AlSiF7 [Imma] | r2SCAN meta-GGA | cell volume V (36 atoms): 421.9 Å³ | volume per atom: 11.72 Å³
BaSrSnBiO6 [F-43m] | OFR2 | unit cell volume (Z = 4): 602.7 Å³